Computed values

Cs6AuH3Br2 (#12) by r2SCAN+rVV10 -> electron effective mass along b 0.32 m₀, electron m* (∥ c) 0.67 m₀, effective electron mass along a* 42 m₀
CsIr(PO4)2 (#12) by r²SCAN -> electron effective mass along a 1.9 m₀, electron effective mass along b 4.5 m₀
KNpCl6 (#163) by r2SCAN+rVV10 -> me* (∥ ab) 5.8 m₀
Rb2KScF6 (#87) by r²SCAN -> me* (∥ ab) 0.52 m₀, electron m* (∥ c) 0.57 m₀
K2Na2F5 (#12) by r²SCAN -> electron effective mass at 8° from [10−1] 31 m₀
Ge2N3H (#36) by r²SCAN -> electron m* (∥ c) 0.29 m₀, electron effective mass along b 0.32 m₀, electron effective mass along a 0.33 m₀
CsAgTc2O8 (#12) by r²SCAN -> electron effective mass along b 3.9 m₀, electron effective mass in a direction tilted 7 degrees from the a axis 4.0 m₀, me* at 7° from the ab-plane normal 7.8 m₀
TlMgInCl6 (#163) by r2SCAN+rVV10 -> me* (∥ ab) 0.97 m₀, electron m* (∥ c) 0.98 m₀
CmH2Cl (P-3m1) by r2SCAN+rVV10 -> me* (∥ ab) 3.4 m₀, electron m* (∥ c) 27 m₀
CH8BeF4LiNO (#14) by r2SCAN+rVV10 -> electron effective mass along b 0.64 m₀, electron effective mass at 20° from [10−1] 0.95 m₀, electron effective mass at 8° from [101] 2.5 m₀
BaSr11Al4O16F4 (P422) by r²SCAN -> me* (∥ ab) 0.43 m₀, electron m* (∥ c) 0.42 m₀
RaGd2PdO5 (#127) by r²SCAN -> me* (∥ ab) 5.6 m₀, electron m* (∥ c) 1.8 m₀
K6OI2Cl2 (C2/m) by r2SCAN+rVV10 -> electron effective mass along b 0.46 m₀, electron effective mass in a direction tilted 4 degrees from the a axis 0.53 m₀, me* at 4° from the ab-plane normal 0.61 m₀
CrWO4 (#14) by r2SCAN+U -> electron mass 2° off the c-axis 0.41 m₀, electron effective mass along b 0.83 m₀, electron effective mass at 2° from the normal to the bc plane 2.1 m₀
Ca2TiNbO6 (#11) by r2SCAN+U -> electron effective mass along b 0.65 m₀, effective mass of electrons in the [101] direction 0.72 m₀, effective mass of electrons in the [10−1] direction 34 m₀
Ca3Bi2 (R-3c) by r2SCAN+rVV10 -> me* (∥ ab) 0.22 m₀, electron m* (∥ c) 0.13 m₀